DFT results

When tetragonal Ba3CoO5 (space group I4/mcm) is calculated with r2SCAN+U, the net moment is 0.00 μB per atom. We ran r2SCAN+rVV10 on amorphous Hf20.4Al19.6O39.6N20.4 (remark: a learned potential made the glass) and found that its harmonic heat capacity (500 K) is 0.424 J/(g K) and its harmonic heat capacity (600 K) is 0.442 J/(g K). When rhombohedral Nb3Rh2V3 (space group R32) is calculated with r²SCAN, the states at the Fermi level is 0.57 per eV per atom. We ran r²SCAN on tetragonal Al2AuTi (space group P4/mmm) and found that its states at Fermi level with spin-orbit coupling is 0.43 per eV per atom. We ran r2SCAN + spin-orbit coupling on electrons in Ba4AsPO (space group Cmcm) (remark: The undoped crystal's own electrons and holes change the coefficient by 10 μV/K or more up to 10¹⁸ per cm³ at 900 K, and the second set's often at heavier doping and lower temperature too. Those values hang on the gap, and on giving electrons and holes the same relaxation time. r2SCAN usually makes a gap too narrow. HSE06 gives these bands a gap of 1.19 eV) and found that its Seebeck coefficient at 600 K (doping 1e+18 per cm³) is -447 μV/K, its Seebeck coefficient at 600 K (doping 1e+19 per cm³) is -254 μV/K and its Seebeck coefficient at 600 K (doping 1e+20 per cm³) is -97 μV/K. We ran r²SCAN on tetragonal Ir2LuTi2 (space group I4/mmm) and found that its volume is 18.8 Å³ per atom. We ran r²SCAN on Y5P4S (space group I4/m) and found that its plasma energy is 3.6 eV, its root mean square Fermi speed is 0.80 ×10⁶ m/s, its coupling weighted logarithmic mean phonon energy is 25 meV, its coupling weighted root mean square phonon energy is 28 meV, its lambda times mean square phonon energy is 130 meV² and its phonon energy below which half of lambda lies is 30 meV. We ran r2SCAN+rVV10 on CsCdCmTe3 (space group Cmcm) and found that its electron density of states mass is 8.8 m_e, its effective density of conduction states at 300 K is 6.6e+20 per cm³, its distance to the next conduction band of its spin is 0.00 eV, its hole mass is 0.62 m_e, its hole density of states mass is 0.95 m_e and its effective density of valence states at 300 K is 2.3e+19 per cm³. When Y4Mg3Ir2 (space group P2/m) is calculated with r²SCAN, the energy of formation is -0.49 eV per atom. When tetragonal AuCaSr2 (space group P4mm) is calculated with PBEsol+D3(BJ) (remark: doubtful), the mean Fermi velocity is 3.397 10⁵ m/s. When tetragonal Cu3In3Se8Si (space group P-4) is calculated with r2SCAN+rVV10, the mean Bader basin volume (Cu) is 15.5 Å³, the mean Bader basin volume (In) is 20.8 Å³, the mean Bader basin volume (Si) is 9.1 Å³ and the mean Bader basin volume (Se) is 30.8 Å³. We ran r2SCAN+rVV10 on triclinic C30H48O2 (space group P-1) and found that its distance to the next valence band is 1.03 eV.